First-principles data

| Formula | Symmetry | Theory | Remark | Result |
|---|---|---|---|---|
| tetragonal AgCuIn$_2$Te$_4$ | I-42m, tetragonal | r2SCAN meta-GGA | - | unit-cell volume 513.7 Å³; number of formula units Z 2; volume per atom 32.11 Å³ |
| orthorhombic CsAgAmTe$_3$ | Cmcm, orthorhombic | r2SCAN+rVV10 | - | unit-cell volume 859.2 Å³; number of atoms in the cell 24; volume per atom 35.80 Å³ |
| cubic Ba$_2$BiNiO$_6$ | Fm-3m, cubic | r2SCAN+U | - | unit-cell volume 554.4 Å³; number of atoms in the cell 40 |
| VCrFe5 | I4mm | r2SCAN meta-GGA | doubtful | unit-cell volume 165.1 Å³; number of formula units Z 2 |
| Ruddlesden-Popper Sr$_3$Fe$_2$O$_7$ | - | r2SCAN meta-GGA | - | unit-cell volume (24 atoms) 294.5 Å³; volume per atom 12.27 Å³ |
| monoclinic MgAg$_6$Ga$_5$ | C2/m, monoclinic | r2SCAN meta-GGA | - | unit-cell volume (24 atoms) 410.9 Å³ |
| tetragonal K$_2$OsCl$_4$F$_2$ | I4/mmm, tetragonal | r2SCAN+rVV10 | - | unit-cell volume (Z = 2) 404.3 Å³ |
| tetragonal Pt$_2$CuAl | P4mm, tetragonal | r2SCAN meta-GGA | - | unit-cell volume 56.73 Å³; number of formula units Z 1 |
| hexagonal KNbS$_2$ | P6$_3$/mmc, hexagonal | GGA-PBE | - | unit-cell volume (Z = 2) 162.3 Å³ |
| MgZn2V2O8 | C2/m | DFT-LDA | - | unit-cell volume (26 atoms) 277.2 Å³ |
| CaHfPt2 | P4/mmm | HSE06 hybrid DFT | - | unit-cell volume 80.96 Å³; number of formula units Z 1 |
| monoclinic MgMnO$_2$ | Cm, monoclinic | GGA-PBE | - | unit-cell volume 101.0 Å³; number of formula units Z 2; volume per atom 12.62 Å³ |
| Zn6S3Se2Te | P-4m2 | DFT-LDA | - | unit-cell volume (12 atoms) 252.6 Å³ |
| hexagonal SrHgSn | P6$_3$mc, hexagonal | r2SCAN+rVV10 | - | unit-cell volume (6 atoms) 171.0 Å³ |
| cubic Ta$_2$CrFe | Fm-3m, cubic | TM | - | unit-cell volume (16 atoms) 226.5 Å³; volume per atom 14.16 Å³ |
| FeB2O4 | C2/c | PET-OMat-S (machine-learned potential) | not the ground state | unit-cell volume (Z = 4) 233.5 Å³; volume per atom 8.339 Å³ |
| monoclinic NiPtBi$_6$ | C2/m, monoclinic | r2SCAN+rVV10 | - | unit-cell volume (Z = 4) 909.8 Å³ |
| zinc-blende ZnS | - | MACE-MPA-0 (machine-learned potential) | - | unit-cell volume 161.7 Å³; number of formula units Z 4 |
| monoclinic Ta$_2$CuPdAl$_2$ | C2/m, monoclinic | GGA-PBEsol | - | unit-cell volume (12 atoms) 176.7 Å³ |
| tetragonal ZrTi$_3$Nb$_2$Sb$_2$ | I4mm, tetragonal | PET-OMat-S (machine-learned potential) | - | unit-cell volume 305.3 Å³; number of formula units Z 2; volume per atom 19.08 Å³ |
| KDP-type NH$_6$AsO$_4$ | - | BLYP | - | unit-cell volume 501.6 Å³; number of formula units Z 4; volume per atom 10.45 Å³ |
| AlB7P8 | P3m1 | GGA-PBEsol | - | unit-cell volume 201.3 Å³; number of atoms in the cell 16 |
| Na4BiInO6 | C2 | r2SCAN meta-GGA | - | unit-cell volume 303.1 Å³; number of formula units Z 2 |
| CaBeO2 | P3121 | r2SCAN meta-GGA | - | unit-cell volume 125.8 Å³; number of atoms in the cell 12 |
| monoclinic Ba$_3$Pd$_2$P$_4$ | C2/m, monoclinic | PET-OMat-S (machine-learned potential) | - | unit-cell volume (Z = 2) 438.4 Å³ |
| orthorhombic Sr$_2$ZrHfO$_6$ | Amm2, orthorhombic | GGA-PBE | - | unit-cell volume 288.0 Å³; number of formula units Z 2 |
| MnZnCl4 | Cmmm | GGA-PBE | - | unit-cell volume 271.3 Å³; number of formula units Z 2 |
| monoclinic WN | Cm, monoclinic | optB86b-vdW | - | unit-cell volume (8 atoms) 87.70 Å³ |
| orthorhombic ScGeSeF$_5$ | Imma, orthorhombic | r2SCAN+rVV10 | - | unit-cell volume 635.2 Å³; number of formula units Z 4 |
| rhombohedral V$_2$Mo$_2$O$_{11}$ | R-3m, rhombohedral | PBE+D3(BJ) | - | unit-cell volume (hexagonal axes, 45 atoms) 634.1 Å³ |
| tetragonal Rh$_8$Ni | I4/mmm, tetragonal | r2SCAN meta-GGA | - | unit-cell volume (18 atoms) 241.5 Å³; volume per atom 13.41 Å³ |
| orthorhombic K$_3$VTe$_2$Se$_2$ | Fmm2, orthorhombic | r2SCAN+rVV10 | - | unit-cell volume 1085 Å³; number of atoms in the cell 32 |